CdNi2O3 [P-3m1]; r2SCAN+U; volume of the unit cell: 186.3 Å³; number of formula units Z: 3; volume per atom: 10.35 Å³
Ga1 In1 O3 [Cmc2_1]; rVV10; unit cell volume (20 atoms): 258.9 Å³
Pr2UN3 [C2/m]; r2SCAN+rVV10; unit cell volume (Z = 4): 389.0 Å³
C4 Si3 Ti1 [Cm]; r2SCAN; unit cell volume (Z = 2): 176.3 Å³
Co1 Si2 [Pnnm]; OFR2; cell volume: 78.55 Å³; number of formula units Z: 2; volume per atom: 13.09 Å³
Ir2NiSi6 [Immm]; MACE-MPA-0 (machine-learned potential); unit cell volume: 268.4 Å³; number of atoms in the cell: 18
rock-salt SnSe [Fm-3m]; PBE; unit cell volume: 223.0 Å³; number of formula units Z: 4
Ba1 Sb2 [P2_1/m]; r2SCAN+rVV10; cell volume: 212.2 Å³; number of atoms in the cell: 6; volume per atom: 35.37 Å³